DFT results

We ran r²SCAN with HSE06 band edges on Al on Si's site in Ca3In2Si3O12 (space group Ia-3d) (remark: further charges may be stable) and found that its acceptor ionization energy (−1/0) is 1.62 eV and its transition level ε(−1/0) measured down from the CBM is 4.04 eV. When free holes in Rb2ScSi4O10F (space group I4/m) is calculated with HSE06+SOC, the (PF/τ)_max (300 K) is 9.3 ×10¹⁰ W/(m K² s), the (PF/τ)_max (600 K) is 11 ×10¹⁰ W/(m K² s) and the (PF/τ)_max (900 K) is 10 ×10¹⁰ W/(m K² s). When Cd5ZnSe4Te2 (space group Cm) is calculated with rev-vdW-DF2, the average volume per atom is 30.8 Å³/atom. When InSnS3 (space group P-31m) is calculated with r²SCAN+rVV10, the EFG V_zz (In) is -2.22 ×10²¹ V/m², the quadrupole asymmetry parameter for indium is 0.00, the absolute value of eQV_zz/h at the indium nucleus is 41.4 MHz, the highest nuclear quadrupole resonance frequency of indium is 6.90 MHz, the EFG V_zz (Sn) is -12.0 ×10²¹ V/m² and the quadrupole asymmetry parameter for tin is 0.00. When cesium bromodiiodide (CsI2Br) (space group Pnma) is calculated with r²SCAN+rVV10, the √⟨u_a²⟩ of Cs at 298 K is 0.190 Å, the u_rms(Cs) along b at 298 K is 0.173 Å, the rms thermal displacement of Cs atoms parallel to c at 298 K is 0.211 Å, the √⟨u_a²⟩ of I at 298 K is 0.187 Å, the u_rms(I) along b at 298 K is 0.174 Å and the rms thermal displacement of I atoms parallel to c at 298 K is 0.183 Å. When HgTeF6 (space group P-31c) is calculated with HSE06 hybrid DFT, the calculated minimum vertical gap between the valence and conduction bands is 3.13 eV, the calculated SOC-corrected band gap is 2.84 eV and the calculated lowest direct bandgap including spin-orbit interaction is 3.08 eV. We ran DFT-LDA on Ti3WCu2 (space group P4/mmm) and found that its density of states within about 0.2 eV of the Fermi energy is 1.196 states/eV per atom. When LaAg2Zn9 (space group R-3m) is calculated with r2SCAN meta-GGA, the spectral reflectance R(λ) at 450 nm is 67 %, the spectral reflectance R(λ) at 550 nm is 68 %, the spectral reflectance R(λ) at 633 nm is 67 % and the spectral reflectance R(λ) at 650 nm is 67 %. When PbSi2O6 (space group P-31m) is calculated with r²SCAN+rVV10, the average volume per atom is 9.6 Å³/atom. When Rh3Co (space group Pm-3m) is calculated with TM, the density of states within about 0.4 eV of the Fermi energy is 1.319 states/eV per atom, the spin polarization near the Fermi level is -8.53 % and the max. atomic spin moment m_s is 1.942 μB. When AlB3N4 (space group Amm2) is calculated with MS1, the average volume per atom is 7.3 Å³/atom. When Nb2Ni2In (space group P4_2/mnm) is calculated with r2SCAN meta-GGA, the bare conduction-electron plasma energy E_p is 2.03 eV, the smallest principal value of unscreened ħω_p is 1.56 eV, the lowest-energy plasmon is 15.04 eV, the solar-weighted absorptance of an optically thick sample is 40 %, the light transmittance τ_v of a 10 nm layer is 17 % and the hyperbolic bandwidth is 0.00 eV. When Mg2Si5N8 (space group Cc) is calculated with r²SCAN+SOC, the energy separation of the spin-split valence bands is 0.00 meV and the spin-splitting energy ΔE (CB) is 0.00 meV. When TaRhIr (space group P63/mmc) is calculated with r2SCAN meta-GGA, the volume-normalised absorption cross-section of a small spherical particle in water over 400–700 nm is 7.6 μm²/μm³ and the volume-normalised absorption cross-section of a small spherical particle in water over 700–1350 nm is 4.3 μm²/μm³. When HfTaMoSe6 (space group P-1) is calculated with r²SCAN+rVV10, the ΔH_f is -1.01 eV/atom. We ran r²SCAN+rVV10 on Nb3Al2C(100) on NaI(100) and found that its shortest nearest-neighbor distance across the interface is 2.46 Å and its interface dipole Δ is 1.22 eV.